Computed values

According to WC, TaAg2Ga3 (P4mm) (on the lattice of TaAg2Al3) (remark: doubtful) has a N(E) within ~0.2 eV of EF of 0.443 states/eV per atom.
At the r²SCAN level, the (11-20) surface of Co2PdNi4 (R-3m) (5.0 Å film) shows a N(E) within ~0.2 eV of EF of 0.930 states/eV per atom, a spin polarization near the Fermi level of -61.62 % and a largest on-site spin moment of 2.151 Bohr magnetons.